Simulation summary

GaAlS3 (space group Cm), temperature: 300
functional: r2SCAN+rVV10
maximum directional lattice thermal conductivity at 300 K from the Boltzmann transport equation with r2SCAN: 22.08 W/(m·K)
direction-averaged phonon thermal conductivity of the isotopically pure crystal at 300 K from the Boltzmann transport equation with r2SCAN: 14.50 W/(m·K)
τ_4ph⁻¹/τ_tot⁻¹ for heat-carrying modes (r2SCAN-BTE, T = 300 K): 11.0 %
cutoff MFP giving half of the total lattice thermal conductivity at 300 K by the BTE with the r2SCAN meta-GGA: 83.4 nm
κ_lat along the a axis at 300 K from the phonon Boltzmann equation in r2SCAN: 11.29 W/(m·K)
κph(300 K) parallel to b from the Peierls–Boltzmann equation at the r²SCAN level: 22.08 W/(m·K)

SrLa3Ga2 (space group Pmc21)
functional: DFT (r2SCAN)
plasma frequency: 1.24 eV
√⟨v_F²⟩: 1.82 ×10⁵ m/s
figure of merit ρ0λ: 64.4 ×10⁻¹⁶ Ω m²
smallest principal plasma frequency: 1.01 eV
max. plasma freq.: 1.59 eV
product of bulk resistivity and mean free path (ρ0λ) along the optimal axis: 43.1 ×10⁻¹⁶ Ω m²

bcc W(110)/Ta3N5(110) interface
functional: r2SCAN+rVV10 with HSE06 band edges
remark: this method failed a lab check: a barrier's change between two metals on one substrate
n-SBH: 0.21 eV
p-SBH: 2.02 eV

NaCuCoO4 (space group P2/m)
functional: r2SCAN+U
plasma frequency: 1.81 eV
√⟨v_F²⟩: 1.80 ×10⁵ m/s
figure of merit ρ0λ: 28.2 ×10⁻¹⁶ Ω m²
smallest principal plasma frequency: 0.50 eV
max. plasma freq.: 2.43 eV
product of bulk resistivity and mean free path (ρ0λ) along the optimal axis: 15.9 ×10⁻¹⁶ Ω m²

Nb12Ga6BC5 (space group P-31m)
functional: optB88-vdW
D(E) averaged from about 0.4 eV below to about 0.4 eV above EF: 0.411 states/eV per atom

ZrTi2Pd3Si3 (space group P3m1)
functional: DFT (PBEsol)
heat of formation: -0.73 eV atom⁻¹

MoSi2 on Si(001), with interfacial As
functional: DFT (r2SCAN)
γ_int: 1.64 J m⁻²

Pr4Si2O7Se3 (space group I41/amd)
functional: DFT (r2SCAN)
average Bader charge of Pr: 2.12 e
average Bader charge of Si: 3.31 e
average Bader charge of O: -1.61 e
average Bader charge of Se: -1.27 e

WAs (space group Pnma)
functional: hybrid DFT (HSE06)
D(E) averaged from about 0.2 eV below to about 0.2 eV above EF: 0.300 states/eV per atom
polycrystalline shear modulus in the Voigt-Reuss-Hill approximation: 96.89 GPa
E_Hill: 251.7 GPa
Poisson's ratio νH in the Hill approximation: 0.299
polycrystalline longitudinal sound velocity: 5.024 km/s
transverse elastic wave velocity in the polycrystal: 2.690 km/s

Cd3ZnTe4 (space group P-43m), electrons
functional: HSE06 + spin-orbit coupling
maximum PF/τ at 300 K: 1.3 ×10¹⁰ W/(m K² s)
maximum PF/τ at 600 K: 3.4 ×10¹⁰ W/(m K² s)
maximum PF/τ at 900 K: 6.2 ×10¹⁰ W/(m K² s)

ScTlSSe (space group P-6m2)
functional: optB88-vdW
orientationally averaged effective hole mass (harmonic average): 0.309 m0

half-Heusler TiNiSb
functional: r2SCAN+rVV10
remark: in its own antiferromagnetic order
net magnetic moment μ: 0.00 μ_B/atom